Computed values

r2SCAN+rVV10 run on monoclinic KIBr [C2/m, No. 12] finished: crystal binding energy relative to isolated atoms = 2.58 eV/atom, ρ = 3.42 g cm⁻³, SOC-corrected formation energy = -1.291 eV/atom